Computed values

| crystal | symmetry | case | functional | result | experimental value |
|---|---|---|---|---|---|
| ilmenite lithium metaniobate | - | - | DFT (PBEsol) | shear modulus (VRH average) 39.92 GPa; modulus of elasticity (Hill average) 104.1 GPa; C11 219.8 GPa; C12 108.1 GPa; C13 20.87 GPa | LiNbO3 (R3c): Young's modulus = 170 GPa; LiNbO3 (trigonal, R3c): shear modulus = 66.2 GPa (single crystal, 293 K, Hill average of single-crystal constants, adiabatic, resonance) |
| VY₃Li₄O₈ | #5 | - | r2SCAN+U | density-of-states mass of conduction electrons 17 m₀; 300 K effective density of conduction-band states NC 1.7e+21 per cm³; energy distance to the next-lowest conduction band with the same spin orientation 1.10 eV; hole effective mass 26 m₀; valence-band density-of-states effective mass 13 m₀; effective density of states for holes at T = 300 K 1.1e+21 per cm³ | - |
| Cs2TlBr3 | C2/m | - | r2SCAN+rVV10 | electron effective mass m* 0.67 m₀ | - |
| ZnY₂O₄ | #12 | Zr incorporated on the Y sublattice, most favourable growth environment for this defect, position 4i, (x, y, z) = (0.11, 0, 0.45) | r2SCAN with HSE06 band edges | defect formation energy at mid-gap -0.41 eV | - |
| InAl2AsSb2 | Cm | - | DFT (r2SCAN) | electron effective mass m* 0.09 m₀ | - |
| Rh₄MgSr₂As₃ | #115 | - | DFT (r2SCAN) | 4d-projected local density of states at the Fermi level per eV per strontium atom 0.44; 4d-projected local density of states at the Fermi level per eV per rhodium atom 0.68; 4s-projected local density of states at the Fermi level per eV per arsenic atom 0.026; 4p-projected local density of states at the Fermi level per eV per arsenic atom 0.57 | - |
| Cu8Al2Ge | C2/m | - | DFT (r2SCAN) | 3d-projected local density of states at the Fermi level per eV per copper atom 0.088; 3p-projected local density of states at the Fermi level per eV per aluminum atom 0.36; 4s-projected local density of states at the Fermi level per eV per germanium atom 0.065; 4p-projected local density of states at the Fermi level per eV per germanium atom 0.48 | - |
| GaCdSbTe | #160 | - | DFT (r2SCAN) | rate of change of band-gap energy with temperature at 300 K -0.23 meV/K; band gap ZPR -34 meV; ΔEg at 300 K relative to the static-lattice gap -81 meV; thermal shift of the energy gap on going from 0 to 300 K -47 meV; ⟨ε∞⟩ 12.20 | - |